First-principles data

Compound & Space group & Case & Functional & Remark & Result \\
\hline
MgZn2O3 & P-3m1 & holes & HSE06 with spin–orbit coupling & - & highest power factor over relaxation time (300 K) 39 ×10¹⁰ W/(m K² s); highest power factor over relaxation time (600 K) 110 ×10¹⁰ W/(m K² s); highest power factor over relaxation time (900 K) 140 ×10¹⁰ W/(m K² s) \\
LiSmGe & P-62m, #189 & p-type conduction & r2SCAN with spin–orbit coupling & The undoped crystal's own electrons and holes change the coefficient by 10 μV/K or more up to 10²⁰ per cm³ at 300 K, up to 10²⁰ at 600 K and up to 10²¹ at 900 K, and the second set's often at heavier doping and lower temperature too. Those values, of which some even have their sign reversed, hang on the overlap, and on giving electrons and holes the same relaxation time. r2SCAN can close a real gap. In the DFT code and without spin-orbit coupling, HSE06 gives these bands no gap & highest power factor over relaxation time (300 K) 11 ×10¹⁰ W/(m K² s); highest power factor over relaxation time (600 K) 33 ×10¹⁰ W/(m K² s); highest power factor over relaxation time (900 K) 46 ×10¹⁰ W/(m K² s) \\
GaAlVF6 & P312, #149 & - & r2SCAN+U & - & electrons per atom (filled shells, Ga 4s) 1.9; band centre from the valence band top (filled shells, Ga 4s) -3.55 eV; electrons per atom (filled shells, Ga 4p) 0.4; band centre from the valence band top (filled shells, Ga 4p) -6.63 eV; electrons per atom (filled shells, Al 3p) 0.5; band centre from the valence band top (filled shells, Al 3p) -7.55 eV \\
La3ZnO6 & Cmc21, #36 & - & r2SCAN & has imaginary modes & most imaginary phonon frequency -22 cm-1 \\
CdF2(110)/Mo(110) interface & - & - & r2SCAN+rVV10 with HSE06 band edges & - & electron barrier 0.16 eV \\
CsPdRhF6 & Imma & - & r2SCAN & - & distance to the next valence band of its spin 0.05 eV \\
ScGe3Te6 & P21/m, #11 & - & r2SCAN+rVV10 & - & mean Bader basin volume (Sc) 12.2 Å³; mean Bader basin volume (Ge) 21.4 Å³; mean Bader basin volume (Te) 35.9 Å³ \\
(010) TiP2Se6 surface & Fdd2, #43 & - & r2SCAN & - & surface ionization energy 6.2 eV \\
CoNb2O6 & P42/mnm, #136 & - & r2SCAN+U & - & distance to the next valence band of its spin 0.00 eV \\
Li4GeO4 & Cmcm, #63 & interstitial hydrogen & HSE06 & - & transition level above valence band (+1/-1) 4.54 eV; transition level below conduction band (+1/-1) 1.65 eV \\
ZrRhPt & P63/mmc, #194 & - & r2SCAN & - & plasma frequency 3.87 eV; rms Fermi velocity 4.18 ×10⁵ m/s; resistivity times mean free path 14.5 ×10⁻¹⁶ Ω m²; lowest plasma frequency 3.62 eV; highest plasma frequency 4.32 eV; resistivity times mean free path along best axis 10.1 ×10⁻¹⁶ Ω m² \\
CsB3O5 & P212121, #19 & - & r2SCAN & - & strongest infrared line 910 cm-1; strongest infrared line's intensity 780 km/mol; total infrared intensity 7210 km/mol; highest polar longitudinal frequency 1532 cm-1 \\
C11H16N2O6Zn & P1, #1 & free carriers (electrons) & HSE06 with spin–orbit coupling & The electrons are so heavy that they may hop rather than move in bands, which the calculation assumes & Seebeck coefficient at 900 K (doping 1e+18 per cm³) -758 μV/K; Seebeck coefficient at 900 K (doping 1e+19 per cm³) -560 μV/K; Seebeck coefficient at 900 K (doping 1e+20 per cm³) -360 μV/K; Seebeck coefficient at 900 K (doping 1e+21 per cm³) -151 μV/K \\
MoPt2Ge2Si & Pmc21, #26 & - & r2SCAN & - & permittivity at 633 nm (ε1) 13; permittivity at 633 nm (ε2) 19 \\
bulk Janus 2H-MoSeS & - & selenium monovacancy & r2SCAN+rVV10 with HSE06 band edges & - & emission width at 300 K (hole capture at charge -1) 0.16 eV \\
Ge10Si5C & Pm, #6 & - & r2SCAN & - & density of states within about 0.4 eV of the Fermi level 0.072 states/eV per atom \\